Computed values

TaP (tantalum phosphide) [Fm-3m, cubic] | HISS | volume of the conventional unit cell (8 atoms) 125.6 Å³
ordered Ti0.5Hf0.5Pd3 [P4/mmm, tetragonal] | r2SCAN | volume of the conventional unit cell (8 atoms) 122.2 Å³ | volume per atom 15.28 Å³
AsP3Pd2Sr [Imm2, orthorhombic] | HSE06 | volume of the conventional unit cell (Z = 2) 282.4 Å³ | volume per atom 20.17 Å³
Zr3ZnC [Pm-3m] | r2SCAN | volume of the conventional unit cell 91.60 Å³ | number of formula units Z 1 | volume per atom 18.32 Å³